Computed values

At the PET-MAD-S 1.6 (machine-learned potential) level, SnGe3Se4 (space group Pmmm) shows a unit-cell volume (8 atoms) of 189.5 Å³ and a volume per atom of 23.69 Å³.
According to HSEsol, Cs2TlNbSe4 (space group P212121) has a cell volume V of 1161 Å³, a number of atoms in the cell of 32 and a volume per atom of 36.28 Å³.
According to r2SCAN, PdF2-type cobalt difluoride has a cell volume V of 127.3 Å³, a number of formula units Z of 4 and a volume per atom of 10.61 Å³.
At the PBEsol level, NaAlSe$_{2}$ (space group I-42d) shows a unit cell volume (16 atoms) of 413.5 Å³.
At the PET-OMat-S (machine-learned potential) level, Zn$_{7}$Rh (space group Fm-3m) shows a unit cell volume of 460.1 Å³ and a number of atoms in the cell of 32.
According to r2SCAN+rVV10, Li2C2N8·2H2O (space group P-1) has a volume of the conventional unit cell of 176.0 Å³, a number of atoms in the cell of 18 and a volume per atom of 9.780 Å³.
At the MACE-MPA-0 (machine-learned potential) level, CoFe$_{3}$N$_{4}$ (space group Pc) shows a volume of the conventional unit cell (Z = 2) of 151.4 Å³ and a volume per atom of 9.464 Å³.
According to PET-OMat-S+D3(BJ) (machine-learned potential), BiSbSeTe$_{2}$ (space group R3m) has a conventional cell volume (hexagonal axes) of 459.1 Å³, a number of atoms in the cell of 15 and a volume per atom of 30.61 Å³.
According to r2SCAN, Ta2PdAl3 (space group P63/mmc) has a volume of the conventional unit cell of 184.6 Å³, a number of atoms in the cell of 12 and a volume per atom of 15.38 Å³.
According to r2SCAN, NbSn$_{3}$S$_{5}$Se$_{3}$ (space group Cm) has a unit-cell volume (24 atoms) of 594.7 Å³.
At the PBE0 level, alpha-Na2B4O7 (space group P-1) shows a unit cell volume of 597.0 Å³ and a number of atoms in the cell of 52.
According to PBE, CsNaF$_{2}$ (space group P4/mmm) has a unit cell volume (4 atoms) of 91.70 Å³ and a volume per atom of 22.92 Å³.
At the r2SCAN level, Au$_{7}$Ag (space group Fm-3m) shows a cell volume of 559.6 Å³, a number of atoms in the cell of 32 and a volume per atom of 17.49 Å³.
At the r2SCAN level, Mn5P2Te2 (space group P-3m1) shows a unit cell volume (9 atoms) of 177.2 Å³.
According to r2SCAN, Th$_{2}$PaO$_{6}$ (space group P-3m1) has a cell volume (Z = 1) of 129.4 Å³ and a volume per atom of 14.38 Å³.
According to PBEsol, Ta$_{4}$Mo$_{3}$ (space group I4mm) has a conventional cell volume (14 atoms) of 231.6 Å³ and a volume per atom of 16.55 Å³.
At the r2SCAN+U level, K$_{3}$CuPd$_{2}$F$_{9}$ (space group C2/m) shows a unit cell volume (Z = 2) of 439.5 Å³ and a volume per atom of 14.65 Å³.
According to r2SCAN, Ca$_{2}$SiSe$_{4}$ (space group Fd-3m) has a volume of the unit cell (56 atoms) of 1456 Å³ and a volume per atom of 26.00 Å³.
According to PBE, WSi (space group P4/nmm) has a unit-cell volume of 57.00 Å³, a number of atoms in the cell of 4 and a volume per atom of 14.25 Å³.
At the PBEsol level, NiPd (space group R-3m) shows a volume of the unit cell (hexagonal axes) of 76.23 Å³ and a number of atoms in the cell of 6.
At the B3LYP level, pyrite-type rhodium diselenide shows a cell volume (Z = 4) of 232.7 Å³.
At the PBEsol level, Ta5SiC4 (space group P63/mmc) shows a volume of the conventional unit cell (20 atoms) of 239.2 Å³ and a volume per atom of 11.96 Å³.
At the r2SCAN+rVV10 level, MnRhPdIn (space group I-4m2) shows a volume of the unit cell (8 atoms) of 123.5 Å³.
At the SevenNet-l3i5 (machine-learned potential) level, CuZnSn$_{2}$O$_{6}$ (space group R3) shows a conventional cell volume (hexagonal axes, Z = 3) of 354.5 Å³.